DFT results

crystal	space group	system	method	remark	result
Sr₂MnNbO₆	C2/m	-	r2SCAN+U	has imaginary modes	most imaginary phonon frequency -46 cm⁻¹; phonon cut-off frequency ν_max 825 cm⁻¹
Ca₂InBi₅	I4/mmm	-	r2SCAN+rVV10	-	V/N 29.5 Å^3/atom
Ca₃MgO₄	Cmmm	at 300 K	r²SCAN	-	median heat-carrier MFP 35 nm; median phonon group velocity (heat-carrying modes) 4.8 km/s; median phonon scattering time for heat-carrying modes 6.3 ps
GeSi₇	P4̄3m	-	r²SCAN	-	nearest-neighbour spacing d(Si–Si) 2.36 Å; nearest-neighbour bond length d(Ge–Si) 2.39 Å
TiSi₂(010) [Cmcm]/CaS(100) interface	-	-	r2SCAN+rVV10	this method failed a lab check: work of separation	work per unit area to separate the interface into two free surfaces 0.87 J/m2
glassy Al₀.₈₉Nb₀.₁₁O₁.₆₁	-	-	r2SCAN+rVV10	a learned potential made the glass	dielectric constant (electronic part) 3.10; static dielectric constant κ 9.97
Ta₂WN₃	Amm2	-	r²SCAN	-	lattice parameter a 2.879 Å; length of lattice vector b 2.910 Å; unit-cell edge length c 15.13 Å; crystallographic density D_x 15.40 g/cc; mean nearest-neighbour (NN) spacing 2.209 Å
C₁₂H₁₂CdN₁₂	P1̄	-	r2SCAN+rVV10	-	elastic stiffness C45 -1.2 GPa; elastic stiffness C46 -0.2 GPa; elastic stiffness C56 3.1 GPa